[r2SCAN] GeRhTb in #62: energy above hull = 0.0 meV/atom, states at Fermi level = 0.42 per eV per atom, unenhanced Sommerfeld coefficient = 3.00 mJ/(mol K²), density = 9.87 g/cm³
[r2SCAN] WRu2Ir in Ama2: energy above hull = 13 meV/atom, cohesive energy = 7.15 eV/atom, states at Fermi level = 0.63 per eV per atom, unenhanced Sommerfeld coefficient = 5.92 mJ/(mol K²), density = 16.96 g/cm³, formation energy with spin-orbit coupling = -0.224 eV/atom
[r2SCAN] CaGe2Ni in #63: vibrational entropy (50 K) = 11.6 J/(mol K), vibrational entropy (100 K) = 42.4 J/(mol K), vibrational entropy (200 K) = 96.0 J/(mol K), vibrational entropy (298 K) = 132.4 J/(mol K), vibrational entropy (600 K) = 200.0 J/(mol K), vibrational entropy (1000 K) = 250.4 J/(mol K)
[r2SCAN] HfNbC in Pmn21: energy above hull = 102 meV/atom, cohesive energy = 7.44 eV/atom, states at Fermi level = 0.35 per eV per atom, unenhanced Sommerfeld coefficient = 2.49 mJ/(mol K²), density = 10.35 g/cm³, formation energy with spin-orbit coupling = -0.635 eV/atom
[r2SCAN] AlBa3F9 in #62: vibrational entropy (50 K) = 42 J/(mol K), vibrational entropy (100 K) = 122 J/(mol K), vibrational entropy (200 K) = 264 J/(mol K), vibrational entropy (298 K) = 369 J/(mol K), vibrational entropy (600 K) = 578 J/(mol K), vibrational entropy (1000 K) = 741 J/(mol K)
[PBEsol+DMFT] CoTaTe5 in #63: electronic heat capacity coefficient γ = 9.317 mJ/(mol K²)
[r2SCAN+U] calcium ferrite (CaFe2O4): isochoric heat capacity (50 K) = 10.5 J/(mol K), isochoric heat capacity (100 K) = 46.9 J/(mol K), isochoric heat capacity (200 K) = 108.5 J/(mol K), isochoric heat capacity (298 K) = 137.2 J/(mol K), isochoric heat capacity (600 K) = 163.8 J/(mol K), isochoric heat capacity (1000 K) = 170.8 J/(mol K); vs experimental value: heat capacity 153 J/(mol K) (300 K)
[r2SCAN] GeNi2Se3 in #9: energy above hull = 137 meV/atom, cohesive energy = 3.67 eV/atom, states at Fermi level = 0.67 per eV per atom, unenhanced Sommerfeld coefficient = 9.54 mJ/(mol K²), density = 5.82 g/cm³
[PBEsol+DMFT] LaFe in Cmcm, on the lattice of LaPd: electronic heat capacity coefficient γ = 35.04 mJ/(mol K²)
[r2SCAN] B2Ru3Zr in #191: energy above hull = 51 meV/atom, cohesive energy = 6.66 eV/atom, states at Fermi level = 0.79 per eV per atom, unenhanced Sommerfeld coefficient = 11.22 mJ/(mol K²), density = 9.16 g/cm³
[PBEsol+DMFT] Co2Pt, (110) thin film, about 7 Å thick ({100} on the underlying cubic axes), with Ni for the outermost Co: electronic heat capacity coefficient γ = 76.05 mJ/(mol K²)
[r2SCAN] As4Ni4Ti3 in #6: energy above hull = 0.0 meV/atom, cohesive energy = 4.77 eV/atom, states at Fermi level = 0.21 per eV per atom, unenhanced Sommerfeld coefficient = 5.4 mJ/(mol K²), density = 7.07 g/cm³
[r2SCAN] 6H-perovskite Ba3Ir2LuO9: energy above hull = 0.0 meV/atom, cohesive energy = 5.72 eV/atom, states at Fermi level = 0.28 per eV per atom, unenhanced Sommerfeld coefficient = 9.9 mJ/(mol K²), density = 8.65 g/cm³, formation energy with spin-orbit coupling = -2.388 eV/atom
[r2SCAN] CsC4O2N2H3S in C2/m: vibrational entropy (50 K) = 39 J/(mol K), vibrational entropy (100 K) = 86 J/(mol K), vibrational entropy (200 K) = 156 J/(mol K), vibrational entropy (298 K) = 211 J/(mol K), vibrational entropy (600 K) = 343 J/(mol K), vibrational entropy (1000 K) = 472 J/(mol K)
[r2SCAN+rVV10] Cs3PaS6Y2 in #12: energy above hull = 23 meV/atom, cohesive energy = 5.04 eV/atom, states at Fermi level = 0.45 per eV per atom, unenhanced Sommerfeld coefficient = 12.7 mJ/(mol K²), density = 4.82 g/cm³, formation energy with spin-orbit coupling = -2.014 eV/atom
[r2SCAN] Ti10CoAs5 in I422: energy above hull = 29 meV/atom, cohesive energy = 5.00 eV/atom, states at Fermi level = 0.67 per eV per atom, unenhanced Sommerfeld coefficient = 25.1 mJ/(mol K²), density = 6.16 g/cm³